DFT results

Compound & Symmetry & Method & ε1 at 633 nm & ε2 at 633 nm \\
\hline
WMo7 & R-3m & r2SCAN & 3.5 & 32 \\
La2Ta2O5Se2 & I4/mmm, tetragonal & r2SCAN & 2.6 & 1.3 \\
ThCu2Sn2 & P4/nmm, tetragonal & r2SCAN & 0.90 & 24 \\
Ba2Mg3Ga & R-3m, rhombohedral & r2SCAN & -7.3 & 15 \\
Zr3Rh2PdZnIn2 & Amm2, orthorhombic & r2SCAN & 5.4 & 24 \\
Ti6Ir5Cu & Immm, orthorhombic & r2SCAN & 4.2 & 20 \\
Ba2CuIn7 & P-4m2 & r2SCAN & -4.3 & 22 \\
Ni3SiP & Pmc21, orthorhombic & r2SCAN & -0.81 & 24 \\
MgPd14Al & P4/mmm, tetragonal & r2SCAN & -13 & 19 \\
Ti2CuGa3 & Fmmm, orthorhombic & r2SCAN & 4.4 & 15 \\
CaZnAs2 & P4/nmm, tetragonal & r2SCAN & 4.0 & 2.4 \\
TiCuZn2 & F-43m, cubic & r2SCAN & 1.7 & 13 \\
Sc3Pd4Cu & R-3m, rhombohedral & r2SCAN & -1.3 & 8.5 \\
Rh2IrPd & R-3m & r2SCAN & -32 & 32 \\
L10 MnIr & P4/mmm & r2SCAN & 16 & 44 \\
Co4ZnGa5 & P4/mmm, tetragonal & r2SCAN & 1.8 & 23 \\
CaY3Pt2 & Pmc21, orthorhombic & r2SCAN & -2.9 & 18 \\
Ba2Ni2Ag & Immm & r2SCAN & 1.4 & 16 \\
TiNi2Au & Pmmn, orthorhombic & r2SCAN & 6.1 & 30 \\
Sr2Pd6Ge3 & P-62m, hexagonal & r2SCAN & -1.2 & 18 \\
Sr2Ag4In3 & Cmce, orthorhombic & r2SCAN & -15 & 13 \\
KYCu2Sb2 & P-3m1, trigonal & r2SCAN+rVV10 & 8.6 & 15 \\
LaMgZnAl & F-43m, cubic & r2SCAN & -1.1 & 25 \\
PdPtAl & Pnma & r2SCAN & -4.2 & 21 \\
Ba2MgAg4Al3 & P-4m2, tetragonal & r2SCAN & -11 & 15 \\
VMo4 & R-3m & r2SCAN & -0.70 & 30 \\
Y3Pd2AuIn3 & P-62m, hexagonal & r2SCAN & 2.9 & 21 \\
PdCd2Ga & P63/mmc, hexagonal & r2SCAN & -4.3 & 30 \\
AgPb2Cl6 & P42/mnm, tetragonal & r2SCAN+rVV10 & 3.2 & 0.87 \\
Pd8Pt2Al & C2/m, monoclinic & r2SCAN & -17 & 19 \\
Y4Ru3In & P4/mmm, tetragonal & r2SCAN & -2.7 & 13 \\
Sr2PtBiN & P4/mmm, tetragonal & r2SCAN+rVV10 & 3.7 & 4.9 \\